First-principles data

compound; symmetry; functional; unit cell volume [Å³]; number of formula units Z
TlSbF6; C2; r²SCAN; 324.2; 2